r²SCAN run on NaP3 in R-3m (remark: doubtful: it relaxed to a cell whose proportions differ from the given one's by over 8%) finished: unit cell volume (hexagonal axes) = 382.9 Å³, number of formula units Z = 3, volume per atom = 31.91 Å³
MACE-MPA-0 (machine-learned potential) run on Co2CuPt in Cm finished: cell volume V (8 atoms) = 100.8 Å³
GGA-PBEsol run on KRbZnSnTe4 in I222 finished: volume of the unit cell = 527.3 Å³, number of formula units Z = 2, volume per atom = 32.96 Å³
PET-MAD-S 1.6 (machine-learned potential) run on CdSSeZn in P-6m2 finished: volume of the conventional unit cell = 157.3 Å³, number of atoms in the cell = 8
r²SCAN run on LaPt3 in Pm-3m finished: unit cell volume = 74.84 Å³, number of atoms in the cell = 4
r²SCAN+rVV10 run on Cs3P2Ru4Si2Th in P4/nmm finished: cell volume (Z = 2) = 817.4 Å³
r²SCAN run on Al6Be2Os3Sc in P6/mmm finished: conventional cell volume = 168.7 Å³, number of formula units Z = 1
bond-order (force field) run on CdTe2Zn in P-4m2 finished: unit cell volume = 122.4 Å³, number of formula units Z = 1
r²SCAN run on Ba2Bi5As in Cm finished: conventional cell volume = 590.6 Å³, number of atoms in the cell = 16
r²SCAN run on marcasite-type RuSb2 in Pnnm finished: cell volume (Z = 2) = 129.0 Å³
Stillinger-Weber (force field) run on CdHg3Se2Te2 in Cm finished: unit-cell volume (16 atoms) = 492.1 Å³, volume per atom = 30.75 Å³
r²SCAN run on Ti2AgC in P-3m1 finished: conventional cell volume = 113.7 Å³, number of formula units Z = 2, volume per atom = 14.21 Å³
PET-OMat-S (machine-learned potential) run on Co3PdB2 in Fmm2 finished: unit cell volume (24 atoms) = 228.9 Å³, volume per atom = 9.539 Å³
HSE06 run on Be2S2SeZn in Cmc21 finished: cell volume V = 404.9 Å³, number of formula units Z = 4, volume per atom = 16.87 Å³
r²SCAN run on NiPt2Zn3Zr3 in P-62m finished: volume of the conventional unit cell (Z = 1) = 151.0 Å³
vdW-DF2 run on CuSTeY in R-3m finished: cell volume (hexagonal axes, Z = 6) = 624.6 Å³